First-principles data

Crystal; Symmetry; Functional; Result
Ba5Re3O15F; P63cm; DFT (r2SCAN); "cell volume V 804.0 Å³; number of formula units Z 2"
Ga2NP; P3m1; DFT (PBE); cell volume V (Z = 1) 64.54 Å³